Simulation summary

We ran HSE06+D3(BJ) on Au2S in Pn-3m (under 2 GPa) and found that its calculated E_gap is 2.8 eV. Experiment gives unstrained InP (sphalerite, F-43m) a band gap of 1.35 eV (at Γ). We ran GW (G₀W₀@PBE) on InP ((111) biaxial strain, ε = -0.75%) and found that its calculated E_gap is 1.2 eV. Experiment gives bulk Ti0.75Zr0.25 (alloy, α (hcp), P63/mmc) a band gap of 0 eV (a metal, no gap). We ran DFT-r2SCAN on a (0001) slab of ZrTi3 in P6_3/mmc (slab thickness = 9.4 Å) and found that its calculated E_gap is 0.0 eV. We ran DFT-HSE06 on CsAg2Br3 in Cmcm and found that its calculated E_gap is 3.3 eV. When LuMoB4 in P-62m is calculated with DFT-PBE, the calculated E_gap is 0.0 eV. We ran DFT-r2SCAN on Li2Lu2Cu2P3 in P-3m1 and found that its calculated E_gap is 0.0 eV. We ran DFT-r2SCAN on Y3Sc4GaN8 in Pmmm (+1% [100] uniaxial strain) and found that its calculated E_gap is 0.5 eV. As measured, CaSe (NaCl structure, Fm-3m) at ambient pressure has a band gap of 3.85 eV (2 K, indirect, X-Gamma). We ran PBEsol+D3 on rock-salt CaSe in Fm-3m (under 4 GPa) and found that its calculated E_gap is 1.8 eV.